formula & symmetry & theory & result \\
\hline
Ca$_2$Cs$_3$H$_7$ & I4/mmm & r²SCAN & Cs 5p orbital occupancy per atom 6.0; centroid of the occupied Cs 5p PDOS (E$_{VBM}$ = 0) -7.66 eV; H 1s orbital occupancy per atom 1.6; centroid of the occupied H 1s PDOS (E$_{VBM}$ = 0) -0.77 eV \\
AuCsO & I4/mmm & r²SCAN+rVV10 & average on-site force constant of Cs 39 N/m; average on-site force constant of Au 209 N/m; average on-site force constant of O 181 N/m \\
AuMgZn & P6$_3$/mmc & r²SCAN & L* 89; color coordinate a* 6; b* value 8; CIELAB chroma C* 10 \\
BaW3O9 & Pmma & r²SCAN+U & density ρ 7.56 g/cm3 \\